{"formula": "Ni3Ti-type HfPt3", "case": "(20-21) surface", "xc": "r2SCAN", "γ_surf [J/m²]": 2.30}